Calculated properties

Compound, Symmetry, Theory, Remark, Result
Ag₂HgSiS₄, No. 121, r²SCAN + spin-orbit coupling, "The undoped crystal's own electrons and holes change the coefficient by 10 μV/K or more up to 10¹⁹ per cm³ at 900 K, and the second set's often at heavier doping and lower temperature too. Those values hang on the gap, and on giving electrons and holes the same relaxation time. r2SCAN usually makes a gap too narrow. HSE06 gives these bands a gap of 1.53 eV", "σa/τ (undoped, 600 K) 0.0034 ×10¹⁸ per Ω m s; σa/τ (undoped, 900 K) 0.078 ×10¹⁸ per Ω m s; undoped electrical conductivity over relaxation time along the c axis at 600 K 0.0016 ×10¹⁸ per Ω m s; undoped electrical conductivity over relaxation time along the c axis at 900 K 0.038 ×10¹⁸ per Ω m s"
LaMg₅Sn₂ intermetallic, No. 71, r2SCAN, -, electronic density of states N(EF) with SO coupling 0.38 per eV per atom
AuCu3-type YSn₃, No. 221, r2SCAN, -, electronic density of states N(EF) with SO coupling 0.61 per eV per atom
ordered Sc₀.₅In₀.₅N, No. 187, r2SCAN, -, K0 161 GPa